With LDA, we obtain for C₄H₉NO₂Se (P1̄) (+1% strain along [010], no Poisson relaxation) a calculated energy band gap of 3.76 eV.
Calculations on InNpS₄Tl₂ (P2/m) with r2SCAN+rVV10 yield an unsigned on-site spin magnetic moment (Np, w/ SOC) of 3.33 μB.
With r2SCAN+rVV10, we obtain for NaBaInTe3 (P21/m) a mean energy of the filled tellurium 5s states measured from the valence band edge of -10.10 eV, a number of 5p electrons per tellurium atom in filled states of 4.9 and a mean energy of the filled tellurium 5p states measured from the valence band edge of -1.48 eV.
Calculations on CoLi₂S₄Sn (Pc) with r2SCAN and PBEsol+U (remark: signs depend on the cell's orientation) yield a piezoelectric charge constant (d11) of -4.3 pC/N, a piezoelectric charge constant (d12) of 2.1 pC/N, a piezoelectric charge constant (d13) of 2.8 pC/N, a piezoelectric charge constant (d15) of 2.7 pC/N, a piezoelectric charge constant (d24) of -3.0 pC/N and a piezoelectric charge constant (d26) of 6.7 pC/N.
With PBEsol, we obtain for substitutional As on the Se site (site 2 of 2) in Pb₇S₄Se₃ (C2/m) (1-in-9 replacement) a substitution energy E_sub of 1.70 eV.
Calculations on Fe2MnGa (I4/mmm) with r2SCAN yield an interband ε2 averaged over 800–2500 nm of 43.
Calculations on Al₅Co₄Pt (P4/mmm) with MACE-MPA-0 (machine-learned potential) yield a lowest optical phonon frequency at Γ (imaginary shown as negative) of 67.13 cm^-1.
With r2SCAN+U, we obtain for Cs2KMn3F12 (C2/c) (remark: without LO-TO splitting) a highest phonon wavenumber at q = 0 (without LO–TO splitting) of 690 cm^-1.
Calculations on C16H12N2O (P-1) with r2SCAN+rVV10 yield a VB1–VB2 splitting of 0.01 eV.
With r2SCAN+U and PBEsol+U, we obtain for bismuth nickel manganese oxide (Bi₂NiMnO₆) (C2/c) an ε∞ of 8.65, an ionic contribution to the dielectric constant of 39.4, an index of refraction (n) of 2.94, a birefringence of 0.113, a below-gap reflectance of 0.243 and an αe of 20.1 Å³ per formula unit.
Calculations on an a-Tm₂O₃/germanium gate stack with r2SCAN with hybrid band edges (remark: a learned potential made the glass; this method failed its lab check; 4f levels left out) yield a conduction band offset (Tm₂O₃ relative to Ge) of 2.851 eV and a valence band offset (barrier for holes) of 2.188 eV.
Calculations on CdPSb (C2) with HSE06 with spin–orbit coupling yield an undoped Seebeck coefficient at 600 K of 104 μV/K and an undoped Seebeck coefficient at 900 K of 30 μV/K.